compound, symmetry, method, color coordinate L*, "CIELAB a* (+ red, − green)", CIE 1976 b* coordinate, "CIE 1976 a,b chroma"
SrFeC, #129, r²SCAN+rVV10, 73, 3, 16, 16